Simulation summary

* AcAlTe2 in P21/m: r2SCAN direction-averaged optical dielectric constant 12.58, mean long-wavelength refractive index 3.547
* BaHfN2 in I-42d: LDA direction-averaged optical dielectric constant 6.463, mean long-wavelength refractive index 2.542, birefringence (ne − no) -0.112
* KNaTeBr2Cl4 in C2: LDA direction-averaged optical dielectric constant 3.256, mean long-wavelength refractive index 1.804
* rhombohedral Hg1 Mg1 S4 Zn2 in R3m, #160: PBEsol (remark: doubtful) direction-averaged optical dielectric constant 6.371, isotropic average of the lattice thermal conductivity tensor at 300 K 2.802 W/mK, κL perpendicular to c at 300 K 3.867 W/mK, average lattice thermal conductivity of the isotopically pure crystal at 300 K 2.890 W/mK, mean long-wavelength refractive index 2.524
* LaTaN2Se in P4mm: PBEsol (remark: doubtful) direction-averaged optical dielectric constant 10.26, isotropic average of the lattice thermal conductivity tensor at 300 K 13.31 W/mK, κL perpendicular to c at 300 K 17.23 W/mK, lattice thermal conductivity parallel to c (300 K) 5.476 W/mK, average lattice thermal conductivity of the isotopically pure crystal at 300 K 13.49 W/mK, mean long-wavelength refractive index 3.203
* monoclinic Al1 Ga3 P4 in Pm, #6: PBEsol direction-averaged optical dielectric constant 9.911, mean long-wavelength refractive index 3.148
* trigonal P2 Pb2 Se6 Sn1 in P3, #143: PBEsol (remark: doubtful) direction-averaged optical dielectric constant 14.22, mean long-wavelength refractive index 3.771
* cubic Cs1 Rb1 Te1 in F-43m, #216: PBEsol direction-averaged optical dielectric constant 3.588, mean long-wavelength refractive index 1.894, birefringence (ne − no) 0.000
* tetragonal Ag5 Br1 I4 in I4/mmm, #139, (110)-plane biaxial strain: -2%: r2SCAN direction-averaged optical dielectric constant 6.277, mean long-wavelength refractive index 2.506
* monoclinic Ca1 F6 Sn1 in C2/m, #12: r2SCAN direction-averaged optical dielectric constant 1.837, mean long-wavelength refractive index 1.355
* BeCdSSe in Pmc21: r2SCAN direction-averaged optical dielectric constant 5.691, mean long-wavelength refractive index 2.385
* rhombohedral Lu1 O3 Sb1 in R3m, #160: r2SCAN direction-averaged optical dielectric constant 3.837, mean long-wavelength refractive index 1.959, birefringence (ne − no) -0.068
* monoclinic As1 Mg1 P1 Si1 in Cc, #9: PBEsol (remark: doubtful) direction-averaged optical dielectric constant 9.590, mean long-wavelength refractive index 3.097
* cubic K2 O6 Os1 Sr1 in Fm-3m, #225: PBEsol (remark: doubtful) direction-averaged optical dielectric constant 4.309, mean long-wavelength refractive index 2.076
* ScCuSe2 in P-421m, on the lattice of ScCuS2: PBEsol (remark: doubtful) direction-averaged optical dielectric constant 14.32, mean long-wavelength refractive index 3.784
* orthorhombic Hg1 P2 in Pna21, #33: r²SCAN+D4 direction-averaged optical dielectric constant 11.65, mean long-wavelength refractive index 3.414
* Sr3Al2As4 in C2/c, at 1.5 GPa: PBEsol (remark: doubtful) direction-averaged optical dielectric constant 9.698, mean long-wavelength refractive index 3.114
* trigonal Cu1 La1 Mg1 P2 in P3m1, #156, (11-20)-plane biaxial strain: -2.4%: PBEsol (remark: doubtful) direction-averaged optical dielectric constant 14.69, mean long-wavelength refractive index 3.833
* tetragonal Cu1 La2 Li1 O2 S2 in P-4m2, #115, (100)-plane biaxial strain: +1.6%: AM05 direction-averaged optical dielectric constant 6.403, mean long-wavelength refractive index 2.530
* tetragonal Mg1 S2 Zn1 in I-42d, #122, under 1 GPa: r²SCAN+D3(BJ) direction-averaged optical dielectric constant 4.512, mean long-wavelength refractive index 2.124, birefringence (ne − no) 0.015
* andalusite (Al2SiO5): r²SCAN+D3(BJ) direction-averaged optical dielectric constant 2.662, mean long-wavelength refractive index 1.631 [experimental value: refractive index = 1.639 (andalusite, at 589 nm, mean of principal indices)]
* BeZnSi2Sb2P2 in C2: r2SCAN (remark: doubtful) direction-averaged optical dielectric constant 11.47, mean long-wavelength refractive index 3.387
* orthorhombic Cd1 I4 Na2 in Cmmm, #65: r²SCAN+D3(BJ)-ATM direction-averaged optical dielectric constant 3.669, mean long-wavelength refractive index 1.915
* monoclinic Ba2 Br1 C1 I1 N2 in Cm, #8, under 6 GPa: LDA direction-averaged optical dielectric constant 4.019, mean long-wavelength refractive index 2.005
* orthorhombic O3 Sn1 Sr1 in Imma, #74: AM05 direction-averaged optical dielectric constant 4.260, mean long-wavelength refractive index 2.064
* rhombohedral Al3 As2 In1 P2 in R3m, #160, (0001)-plane biaxial strain: +2%: r²SCAN+D3(BJ)-ATM direction-averaged optical dielectric constant 8.447, mean long-wavelength refractive index 2.906
* Bi2OS2 in Ibam, +1.5% shear strain between [100] and [001]: PBEsol direction-averaged optical dielectric constant 14.98, mean long-wavelength refractive index 3.870
* cubic Ca1 In2 O4 in Fd-3m, #227: PBEsol direction-averaged optical dielectric constant 4.074, mean long-wavelength refractive index 2.018, birefringence (ne − no) 0.000
* cubic Ba2 O6 Ta1 Tl1 in Fm-3m, #225: LDA direction-averaged optical dielectric constant 5.327, mean long-wavelength refractive index 2.308, birefringence (ne − no) 0.000
* monoclinic Al1 Cl4 Cu1 in C2, #5: PBEsol (remark: doubtful: it relaxed to a cell whose proportions differ from the given one's by over 8%) direction-averaged optical dielectric constant 3.110, mean long-wavelength refractive index 1.764
* BaSiF6 in Fm-3m: PBEsol direction-averaged optical dielectric constant 1.824, mean long-wavelength refractive index 1.351, birefringence (ne − no) 0.000
* tetragonal Br2 Cl1 Cs1 In2 in I4/mmm, #139: LDA direction-averaged optical dielectric constant 4.471, mean long-wavelength refractive index 2.115